The (110) face of Ir2CoPt intermetallic (P4mm) (3.8 Å film) was studied in PBEsol+DMFT, where its linear specific heat coefficient γ equals 49.32 mJ/(mol K²).
Within DFT (r2SCAN), Sc2MgPd intermetallic (P4/mmm) is found to have an energy above the convex hull of 82 meV per atom, a crystal binding energy relative to isolated atoms of 3.89 eV atom⁻¹, a density of states at the Fermi level of 0.73 per eV per atom, a bare linear specific-heat coefficient γb of 6.92 mJ/(mol K²) and a crystallographic density Dx of 4.63 g/cm³.
Within DFT (r2SCAN), hexagonal divanadium nitride (V2N) is found to have an energy above the convex hull of 0.0 meV per atom, a crystal binding energy relative to isolated atoms of 5.80 eV atom⁻¹, a density of states at the Fermi level of 0.51 per eV per atom, a bare linear specific-heat coefficient γb of 3.63 mJ/(mol K²) and a crystallographic density Dx of 6.21 g/cm³. Experimentally, V2N (P-31m) has a density of 5.99 g/cm³ (specific gravity).
Within DFT (r2SCAN), Sr2Pt2Al3 intermetallic (C2/m) is found to have an energy above the convex hull of 19 meV per atom, a crystal binding energy relative to isolated atoms of 4.57 eV atom⁻¹, a density of states at the Fermi level of 0.38 per eV per atom, a bare linear specific-heat coefficient γb of 6.30 mJ/(mol K²), a crystallographic density Dx of 6.90 g/cm³ and a spin-orbit-corrected formation energy per atom of -0.883 eV atom⁻¹.
Within DFT (r2SCAN), Tb3CuSnS7 (terbium copper tin sulfide) (P63) is found to have a Cv(50 K) of 86 J/(mol K), a Cv(100 K) of 172 J/(mol K), a Cv(200 K) of 250 J/(mol K), a Cv(298 K) of 275 J/(mol K), a Cv(600 K) of 293 J/(mol K) and a Cv(1000 K) of 296 J/(mol K).
TiAl3 (Pmmm) was studied in PET-OMAD-S (machine-learned potential), where its minimum optical phonon frequency ω_min at the Γ point (imaginary modes negative) equals 132.8 cm^-1, its directionally averaged linear coefficient of thermal expansion (CTE) at 300 K equals 12.68 ppm/°C, its overall Grueneisen parameter (T = 300 K) equals 1.537, its molar heat capacity at constant pressure and 300 K equals 91.28 J/(mol K) and its entropy S at T = 298.15 K equals 99.64 J/(mol K). Measurements on TiAl3 (I4/mmm) find a linear thermal expansion coefficient of 10.65 10⁻⁶/K (293 to 1143 K), a heat capacity of 98.38 J/(mol K) (298 K) and a standard entropy of 94.56 J/(mol K) (298 K).
The (001) face of Sc2FeC2 (scandium iron carbide) (C2/m) (10.8 Å film) was studied in PBEsol+DMFT, where its linear specific heat coefficient γ equals 22.005 mJ/(mol K²).
CdSiSb2 (I-42d) was studied in DFT (r2SCAN), where its minimum optical phonon frequency ω_min at the Γ point (imaginary modes negative) equals 39.12 cm^-1, its directionally averaged linear coefficient of thermal expansion (CTE) at 300 K equals 5.650 ppm/°C, its overall Grueneisen parameter (T = 300 K) equals 0.681, its molar heat capacity at constant pressure and 300 K equals 93.68 J/(mol K) and its entropy S at T = 298.15 K equals 154.60 J/(mol K).